Simulation summary

1. FeZr3F15 (R-3c), at 300 K: r2SCAN+U lattice thermal conductivity 3.6 W/(m K), isotopically pure lattice thermal conductivity 3.6 W/(m K), lattice thermal conductivity in 100 nm grains 3.0 W/(m K), lattice thermal diffusivity 1.3 mm²/s, isochoric heat capacity 2.86 MJ/(m³ K), heat capacity weighted anharmonic linewidth percent of frequency 3.1
2. LaPdBeN (P4/nmm, No. 129): r2SCAN meta-GGA mean Bader charge (La) 1.80 e, mean Bader charge (Pd) -1.33 e, mean Bader charge (Be) 1.57 e, mean Bader charge (N) -2.03 e